Crystal; Symmetry; Functional; Remark; E − E(P-6m2 ordering) [meV atom⁻¹]
Li2Ba2AsBi; #40; vdW-DF-C09; doubtful: it includes the strain energy of another functional's geometry; -1.719